DFT results

[DFT (r2SCAN)] LiNbAl2 [No. 139]: volume of the unit cell = 128.6 Å³, number of formula units Z = 2
[DFT (r2SCAN)] Zr2Si2SO7 [No. 8]: volume of the unit cell = 296.6 Å³, number of atoms in the cell = 24
[PET-OMAD-S (machine-learned potential)] Pb3Sn2ZnS6 [No. 12]: volume of the unit cell = 562.5 Å³, number of formula units Z = 2
[r2SCAN+rVV10] RbCsAu4As2 [No. 22]: volume of the unit cell = 1068 Å³, number of atoms in the cell = 32, volume per atom = 33.39 Å³
[MS-PBEl] Ti3InN [Pm-3m]: volume of the unit cell = 73.75 Å³, number of formula units Z = 1
[MACE-MPA-0 (machine-learned potential)] Hf3TiCr2Ir2 [No. 107]: volume of the unit cell = 262.8 Å³, number of atoms in the cell = 16
[DFT (r2SCAN)] CoRuGaGe [No. 216]: volume of the unit cell = 204.6 Å³, number of formula units Z = 4
[r2SCAN+U] NaMn2CrO6 [P63/mcm]: volume of the unit cell = 248.6 Å³, number of formula units Z = 2
[r2SCAN+rVV10] Ba2Zr2AsP [No. 74]: volume of the unit cell = 769.9 Å³, number of formula units Z = 4
[r2SCAN+rVV10] Cs2P3 [No. 167]: volume of the unit cell (hexagonal axes, 60 atoms) = 2055 Å³
[r2SCAN+rVV10] niobium tetrachloride (NbCl4) [No. 12]: volume of the unit cell (Z = 4) = 485.4 Å³
[DFT-PBE] lithium aluminum disulfide (LiAlS2) [No. 33]: volume of the unit cell (16 atoms) = 323.5 Å³
[r2SCAN+U] MnAlF5 [No. 63]: volume of the unit cell = 338.2 Å³, number of atoms in the cell = 28
[r2SCAN+rVV10] Be4GaAsTe4 [No. 31]: volume of the unit cell (Z = 2) = 448.0 Å³
[rev-vdW-DF2] bismuth iodide (BiI3) [No. 162]: volume of the unit cell (Z = 2) = 352.2 Å³
[hybrid DFT (HSE06)] CaPb2Se3 [No. 139]: volume of the unit cell (Z = 2) = 341.7 Å³
[r2SCAN+rVV10] C22H24S2 [No. 2]: volume of the unit cell (Z = 1) = 434.4 Å³
[DFT (r2SCAN)] KCu4P2 [No. 65]: volume of the unit cell (14 atoms) = 243.9 Å³
[DFT (r2SCAN)] MgC4O4 [No. 141]: volume of the unit cell = 406.6 Å³, number of formula units Z = 4
[rev-vdW-DF2] PbSnGe2S4 [No. 6]: volume of the unit cell = 187.4 Å³, number of atoms in the cell = 8
[r2SCAN+rVV10] Rb2LiTaTe4 [No. 70]: volume of the unit cell = 2436 Å³, number of formula units Z = 8
[DFT (LDA)] Ga4Al3P3Sb4 [No. 160]: volume of the unit cell (hexagonal axes, 42 atoms) = 1025 Å³, volume per atom = 24.41 Å³
[PET-OMat-S (machine-learned potential)] FeIr3Rh [No. 8] (remark: not the ground state): volume of the unit cell (Z = 2) = 136.8 Å³, volume per atom = 13.68 Å³
[DFT-PBEsol] WRu2Ge [No. 123]: volume of the unit cell (4 atoms) = 55.66 Å³